| crystal | space group | case | theory | total energy with respect to the I-42m configuration with 100% unlike-atom pairs [meV per atom] |
|---|---|---|---|---|
| Na2 Se4 Sn1 Zn1 | I-42m, no. 121 | I-42m configuration, 33% heteroatomic pairs | MACE-MPA-0 (machine-learned potential) | 35.38 |